Within r2SCAN, Cs2TlCl3 in Immm is found to have a conventional cell volume of 473.7 Å³ and a number of formula units Z of 2.
Within r2SCAN, Tl2SrO2 in P-3m1 is found to have a conventional cell volume (Z = 1) of 106.6 Å³ and a volume per atom of 21.32 Å³.
Within r2SCAN, VRh in P4/mmm is found to have a conventional cell volume of 26.79 Å³ and a number of atoms in the cell of 2.
Within r2SCAN, Zn5O4F2 in Pmn21 is found to have a conventional cell volume of 255.2 Å³, a number of atoms in the cell of 22 and a volume per atom of 11.60 Å³.
Within LDA, Mo2CSi in P-6m2 is found to have a conventional cell volume (4 atoms) of 48.52 Å³.
Within r2SCAN, Hf8Si in I4/mmm is found to have a conventional cell volume (Z = 2) of 376.2 Å³.
Cd4Zn4S7Se in P3m1 was studied in PET-OMat-S+D3(BJ) (machine-learned potential), where its conventional cell volume equals 361.6 Å³ and its number of atoms in the cell equals 16.
Within r2SCAN, YBO3 in Cmcm is found to have a conventional cell volume of 244.8 Å³ and a number of atoms in the cell of 20.
Sr2AuP in Cmcm was studied in PBEsol, where its conventional cell volume equals 480.9 Å³ and its number of formula units Z equals 4.
Within PBEsol, CdSc2ZrO in P4/mmm is found to have a conventional cell volume of 85.18 Å³, a number of atoms in the cell of 5 and a volume per atom of 17.04 Å³.
Within LDA, InAlPSb in P-4m2 is found to have a conventional cell volume of 209.3 Å³ and a number of formula units Z of 2.
Within PBE, Cd3STe2 in Cm is found to have a conventional cell volume of 782.6 Å³ and a number of formula units Z of 4.
MoRh2Cu in I4/mmm was studied in r²SCAN+rVV10, where its conventional cell volume (Z = 2) equals 107.8 Å³.
Within r²SCAN+U, RbLiNpBr6 in P-31c is found to have a conventional cell volume of 678.1 Å³, a number of atoms in the cell of 18 and a volume per atom of 37.67 Å³.
Mo3Sb7 in Im-3m was studied in BLYP, where its conventional cell volume (40 atoms) equals 964.4 Å³ and its volume per atom equals 24.11 Å³.
Within PET-OMat-S (machine-learned potential), Ta2Cu in I4/mcm is found to have a conventional cell volume of 193.3 Å³ and a number of atoms in the cell of 12.
cubic SrTiO3 was studied in PBE, where its conventional cell volume equals 60.80 Å³ and its number of atoms in the cell equals 5.
L12 Zr3Al was studied in r2SCAN, where its conventional cell volume equals 83.84 Å³, its number of formula units Z equals 1 and its volume per atom equals 20.96 Å³.
Hf3TiRu2 in Amm2 was studied in PET-OMat-S (machine-learned potential), where its conventional cell volume equals 213.7 Å³ and its number of formula units Z equals 2.
Within WC, BaMgCu2 in R3m is found to have a conventional cell volume (hexagonal axes, Z = 3) of 290.2 Å³ and a volume per atom of 24.18 Å³.
Within PBE+D3(BJ), 3R-MoSSe in R3m is found to have a conventional cell volume (hexagonal axes, Z = 3) of 165.6 Å³.
Ta2Te in P4/nmm was studied in optB86b-vdW, where its conventional cell volume equals 129.2 Å³ and its number of atoms in the cell equals 6.
Within r2SCAN, Ti3C2Sn MAX phase is found to have a conventional cell volume (Z = 2) of 159.6 Å³.
Co4RhNi in P-6m2 was studied in r²SCAN+rVV10, where its conventional cell volume (Z = 1) equals 67.45 Å³ and its volume per atom equals 11.24 Å³.
Sc4ZnPb in P-6m2 was studied in SevenNet-0 (machine-learned potential), where its conventional cell volume (Z = 1) equals 135.7 Å³.
Within r2SCAN, Sr2PtPd in Fm-3m is found to have a conventional cell volume (Z = 4) of 398.8 Å³.
Within r2SCAN, NbRh4Ge in P4/mmm is found to have a conventional cell volume (Z = 2) of 171.1 Å³.
Within HSE06, ZnAl2SnBi4 in I-42m is found to have a conventional cell volume (Z = 2) of 534.8 Å³.
LaGaAl in P6_3/mmc was studied in PET-OMat-S (machine-learned potential), where its conventional cell volume equals 147.9 Å³ and its number of atoms in the cell equals 6.
Within HSE06+D3(BJ), InHS in P-1 is found to have a conventional cell volume of 128.3 Å³, a number of formula units Z of 2 and a volume per atom of 21.38 Å³.
NaHg2InS4 in Cm was studied in r2SCAN, where its conventional cell volume (16 atoms) equals 421.9 Å³.
Within PBE, BN in F-43m is found to have a conventional cell volume of 47.60 Å³ and a number of formula units Z of 4.